1. CsIO3 [R3m], (0001) in-plane biaxial strain of -1.6%: PET-OMat-S (machine-learned potential) lowest optical phonon frequency at Γ (imaginary shown as negative) 66.89 cm⁻¹
2. Cu2SiO3 [Cmc2_1], (100) in-plane biaxial strain of +0.8%: r²SCAN+D3(BJ) lowest optical phonon frequency at Γ (imaginary shown as negative) 56.05 cm⁻¹
3. SrCaMgPAs [Cmc2_1], pressure: 0.5 GPa: MACE-MPA-0 (machine-learned potential) lowest optical phonon frequency at Γ (imaginary shown as negative) 75.93 cm⁻¹
4. delta-AuSn, uniaxially strained by +0.5% along [11-20]: DFT-HSE06 lowest optical phonon frequency at Γ (imaginary shown as negative) 49.61 cm⁻¹
5. HfPdCuSn [F-43m]: DFT-HSE06 lowest optical phonon frequency at Γ (imaginary shown as negative) 113.9 cm⁻¹
6. HfFe5 [F-43m]: DFT-PBEsol lowest optical phonon frequency at Γ (imaginary shown as negative) 167.8 cm⁻¹
7. RaInO6I [P312]: r²SCAN+D4 lowest optical phonon frequency at Γ (imaginary shown as negative) 80.07 cm⁻¹, orientationally averaged electronic relative permittivity ε_r,∞ 3.201, direction-averaged n(0) 1.789
8. FeNi3Al4 [P4/mmm], (100) in-plane biaxial strain of +2.4%: DFT-PBEsol lowest optical phonon frequency at Γ (imaginary shown as negative) 117.0 cm⁻¹
9. CdSnO3 [P2_1/m]: MACE-MPA-0 (machine-learned potential) lowest optical phonon frequency at Γ (imaginary shown as negative) 45.15 cm⁻¹
10. TaSe5 [Cmcm]: rVV10 lowest optical phonon frequency at Γ (imaginary shown as negative) 21.97 cm⁻¹
11. NaCd2AlS4 [I-42m], at the lattice parameters of NaMg2AlS4: MACE-MPA-0 (machine-learned potential) lowest optical phonon frequency at Γ (imaginary shown as negative) 49.34 cm⁻¹
12. Ta3NbS8 [R-3m], at the lattice parameters of Ta3NbSe8: HSE06+D3(BJ) lowest optical phonon frequency at Γ (imaginary shown as negative) 85.12 cm⁻¹
13. HfZrS3Te [Cm]: HSE06+D3(BJ) lowest optical phonon frequency at Γ (imaginary shown as negative) 65.53 cm⁻¹
14. Rb2MoI4Br2 [I4/mmm]: DFT-r2SCAN lowest optical phonon frequency at Γ (imaginary shown as negative) -73.91 cm⁻¹
15. Nb4Rh4Sn3Sb [P-43m], (111) in-plane biaxial strain of +0.5%: DFT-PBEsol lowest optical phonon frequency at Γ (imaginary shown as negative) 76.00 cm⁻¹
16. Zr2N2Se [P63/mmc], -1% biaxial strain in the (0001) plane: DFT-HSE06 lowest optical phonon frequency at Γ (imaginary shown as negative) 73.19 cm⁻¹
17. RuIr5 [Cmmm], (001) in-plane biaxial strain of +1%: SevenNet-l3i5 (machine-learned potential) lowest optical phonon frequency at Γ (imaginary shown as negative) 82.53 cm⁻¹
18. CaZn4Se5 [I-4m2]: DFT-HSE06 lowest optical phonon frequency at Γ (imaginary shown as negative) 28.32 cm⁻¹
19. Mo2RhPt [Pmmm]: PET-OMat-S (machine-learned potential) lowest optical phonon frequency at Γ (imaginary shown as negative) 113.0 cm⁻¹
20. Sr2Cu [I4/mmm]: DFT-HSE06 lowest optical phonon frequency at Γ (imaginary shown as negative) 55.54 cm⁻¹
21. YPb2SbO6 [C2/m], under +3% shear between [001] and [010]: DFT-HSE06 lowest optical phonon frequency at Γ (imaginary shown as negative) -56.40 cm⁻¹
22. WFe3Si2 [P4/mmm], uniaxially strained by +1.5% along [100]: SevenNet-0 (machine-learned potential) lowest optical phonon frequency at Γ (imaginary shown as negative) 96.78 cm⁻¹
23. SnSi3 [Pmmn], -2.25% biaxial (010) strain at constant perpendicular cell length: GFN1-xTB (tight binding) lowest optical phonon frequency at Γ (imaginary shown as negative) 44.32 cm⁻¹
24. NbVMo4 [Cmmm]: DFT-HSE06 lowest optical phonon frequency at Γ (imaginary shown as negative) 194.0 cm⁻¹